r²SCAN+rVV10 gives C12H20N2O5 (space group P-1) an E_hull of 154 meV/atom, an E_coh of 4.55 eV atom⁻¹ and a mass density of 1.49 g cm⁻³.

DFT (r2SCAN) predicts that IrMgY2O6 (space group R3) has an E_hull of 95 meV/atom, an E_coh of 6.15 eV atom⁻¹, a mass density of 6.84 g cm⁻³, a formation energy with SOC of -2.750 eV atom⁻¹ and a cohesive energy including spin-orbit coupling of 6.08 eV atom⁻¹.

r²SCAN+rVV10 gives UBi2NaSe6 (space group R3) an E_hull of 70 meV/atom, an E_coh of 3.70 eV atom⁻¹, a mass density of 6.51 g cm⁻³ and a formation energy with SOC of -0.807 eV atom⁻¹.

r²SCAN+rVV10 gives Ho2NdCs3Se6 (space group C2/m) (remark: 4f levels left out) an E_hull of 6 meV/atom and a mass density of 5.76 g cm⁻³.

r²SCAN+rVV10 predicts that BaCa2SnI8 (space group P2/m) has an E_hull of 67 meV/atom, an E_coh of 3.32 eV atom⁻¹, a mass density of 4.28 g cm⁻³ and a formation energy with SOC of -1.494 eV atom⁻¹.

When Al2ZnSe4 (chalcopyrite type, I-4) is measured, the density is 4.37 g/cm³. DFT (r2SCAN) gives Al2ZnSe4 (space group P-42m) an E_hull of 10 meV/atom, an E_coh of 3.66 eV atom⁻¹ and a mass density of 4.31 g cm⁻³.

DFT (r2SCAN) predicts that Pd2Zr4O (space group Fd-3m) has an E_hull of 3 meV/atom, an E_coh of 6.07 eV atom⁻¹ and a mass density of 8.07 g cm⁻³.

r²SCAN+rVV10 gives ZrSrK2Se4 (space group P2/m) an E_hull of 27 meV/atom, an E_coh of 4.34 eV atom⁻¹ and a mass density of 4.11 g cm⁻³.

DFT (r2SCAN) predicts that CuTb2KS4 (space group Cmcm) (remark: 4f levels left out) has an E_hull of 0.0 meV/atom and a mass density of 4.97 g cm⁻³.

r²SCAN+U gives melilite-type MnBa2Si2O7 an E_hull of 0.0 meV/atom and a mass density of 4.40 g cm⁻³.

DFT (r2SCAN) gives Cu2MnTiS4 (space group I-42m) an E_hull of 36 meV/atom, an E_coh of 4.39 eV atom⁻¹ and a mass density of 3.86 g cm⁻³.

r²SCAN+rVV10 predicts that Tl2KCsBr4 (space group P2/m) has an E_hull of 46 meV/atom, an E_coh of 2.98 eV atom⁻¹, a mass density of 4.84 g cm⁻³ and a formation energy with SOC of -1.396 eV atom⁻¹.

r²SCAN+rVV10 gives YbGeBr4 (space group P2/m) an E_hull of 68 meV/atom, an E_coh of 3.41 eV atom⁻¹, a mass density of 5.16 g cm⁻³ and a formation energy with SOC of -1.352 eV atom⁻¹.

DFT (r2SCAN) gives W3SnRb2O12 (space group C2) an E_hull of 0.0 meV/atom, an E_coh of 5.78 eV atom⁻¹, a mass density of 6.13 g cm⁻³ and a formation energy with SOC of -2.286 eV atom⁻¹.

DFT (r2SCAN) gives PuBa2RbO6 (space group P21/c) an E_hull of 0.0 meV/atom, an E_coh of 5.25 eV atom⁻¹, a mass density of 6.28 g cm⁻³ and a formation energy with SOC of -2.801 eV atom⁻¹.

As measured, Al4Bi2O9 (Pbam) has a density of 6.12 g/cm³. DFT (r2SCAN) gives mullite-type Al4Bi2O9 an E_hull of 0.0 meV/atom, an E_coh of 5.63 eV atom⁻¹, a mass density of 6.21 g cm⁻³ and a formation energy with SOC of -2.602 eV atom⁻¹.

r²SCAN+rVV10 predicts that Ba5Bi2 (space group C2/c) has an E_hull of 27 meV/atom, an E_coh of 3.17 eV atom⁻¹, a mass density of 5.34 g cm⁻³ and a formation energy with SOC of -0.842 eV atom⁻¹.

DFT (r2SCAN) gives RuScH3 (space group Cmc21) an E_hull of 0.0 meV/atom, an E_coh of 3.98 eV atom⁻¹ and a mass density of 5.71 g cm⁻³.

In experiments on CsGaSnS4 (α, orthorhombic), the density is 3.699 g/cm³ (calculated from X-ray cell). r²SCAN+rVV10 predicts that CsGaSnS4 (space group P21/m) has an E_hull of 71 meV/atom, an E_coh of 3.68 eV atom⁻¹, a mass density of 3.68 g cm⁻³ and a formation energy with SOC of -0.885 eV atom⁻¹.

r²SCAN+rVV10 gives C13H18BrNO2S (space group P-1) an E_hull of 175 meV/atom, an E_coh of 4.56 eV atom⁻¹ and a mass density of 1.65 g cm⁻³.

r²SCAN+rVV10 predicts that TlKCsCl3 (space group P21/m) has an E_hull of 47 meV/atom, an E_coh of 3.23 eV atom⁻¹, a mass density of 3.89 g cm⁻³ and a formation energy with SOC of -1.873 eV atom⁻¹.

r²SCAN+U+rVV10 predicts that In2TiF8 (space group C2/m) has an E_hull of 131 meV/atom and a mass density of 4.26 g cm⁻³.

r²SCAN+rVV10 predicts that C9H6N3O7Tb (space group P-1) (remark: 4f levels left out) has an E_hull of 175 meV/atom and a mass density of 2.70 g cm⁻³.

DFT (r2SCAN) gives W2AmNaO8 (space group I-4) an E_hull of 0.0 meV/atom, an E_coh of 6.12 eV atom⁻¹, a mass density of 7.97 g cm⁻³ and a formation energy with SOC of -2.615 eV atom⁻¹.